Computed values

RuV, film with its surfaces parallel to the (110) planes, film thickness ~8 Å by DFT-HSE06 → workfunction 4.73 eV